1. SrNbNO₂ (P4mm), [100]–[001] shear strain: +3%: PBEsol lowest optical phonon frequency at Γ (imaginary shown as negative) 129.9 cm⁻¹, ε_∞ (isotropic average) 5.742, zero-frequency electronic refractive index (directional average) 2.396
2. gupeiite (Fe₃Si), -1.2% [110] uniaxial strain: r²SCAN lowest optical phonon frequency at Γ (imaginary shown as negative) 236.9 cm⁻¹
3. YTaN2O (Pmc21): PBEsol lowest optical phonon frequency at Γ (imaginary shown as negative) 88.87 cm⁻¹, ε_∞ (isotropic average) 8.882, zero-frequency electronic refractive index (directional average) 2.980
4. chalcopyrite In₀.₅Ga₀.₅P: r²SCAN lowest optical phonon frequency at Γ (imaginary shown as negative) 82.24 cm⁻¹, mean κ_lat (T = 300 K) 40.56 W/(m K), phonon thermal conductivity κ_ph in the plane normal to c at room temperature 41.96 W/(m K), direction-averaged lattice contribution to the thermal conductivity at room temperature with every element isotopically pure 41.52 W/(m K)
5. Ti2Se (P63/mmc): r²SCAN lowest optical phonon frequency at Γ (imaginary shown as negative) 99.18 cm⁻¹
6. LiNbIrGa (F-43m): PBEsol lowest optical phonon frequency at Γ (imaginary shown as negative) 184.8 cm⁻¹, birefringence (n_e − n_o) 0.000
7. AgSn₂ (Fm-3m), +1.6% biaxial strain in (111), no Poisson relaxation: PET-OMAD-S (machine-learned potential) lowest optical phonon frequency at Γ (imaginary shown as negative) 89.46 cm⁻¹
8. kotulskite (PdTe) (P63/mmc), +1% biaxial strain in the (0001) plane: LDA lowest optical phonon frequency at Γ (imaginary shown as negative) 66.80 cm⁻¹
9. Y₂ZnAlC (P4/mmm): HSE06 lowest optical phonon frequency at Γ (imaginary shown as negative) -87.19 cm⁻¹
10. CrAlH₆ (R-3): PET-OMat-S (machine-learned potential) lowest optical phonon frequency at Γ (imaginary shown as negative) 262.4 cm⁻¹
11. CaZnCdSeO₆ (R3): PBEsol lowest optical phonon frequency at Γ (imaginary shown as negative) 72.00 cm⁻¹, reflectance (589 nm) 16.33 %, n(589 nm) 2.356, extinction coefficient at 589 nm 0.016, n(193 nm) 2.326, extinction coefficient at 193 nm 0.653
12. As₂Te₂Se (P2₁/m): LDA lowest optical phonon frequency at Γ (imaginary shown as negative) 32.22 cm⁻¹
13. CaPdRhGe2 (I-4m2): PET-OMat-S (machine-learned potential) lowest optical phonon frequency at Γ (imaginary shown as negative) 113.8 cm⁻¹
14. Ag₂HgSnS₂Se₂ (Fmm2): r²SCAN lowest optical phonon frequency at Γ (imaginary shown as negative) 16.14 cm⁻¹, mean κ_lat (T = 300 K) 0.446 W/(m K), direction-averaged lattice contribution to the thermal conductivity at room temperature with every element isotopically pure 0.447 W/(m K)
15. SrCuPtSn₂ (I-4m2): HSE06 lowest optical phonon frequency at Γ (imaginary shown as negative) -45.99 cm⁻¹
16. BeZnPb₂As₄ (I-42m): PET-OMAD-S (machine-learned potential) (remark: metallic, and in good metals electrons carry most of the heat; the lattice part leaves out scattering by electrons, so may be too high) lowest optical phonon frequency at Γ (imaginary shown as negative) 47.46 cm⁻¹, mean κ_lat (T = 300 K) 7.092 W/(m K), phonon thermal conductivity κ_ph in the plane normal to c at room temperature 8.038 W/(m K), lattice contribution to the c-axis thermal conductivity at room temperature 5.201 W/(m K), direction-averaged lattice contribution to the thermal conductivity at room temperature with every element isotopically pure 7.141 W/(m K)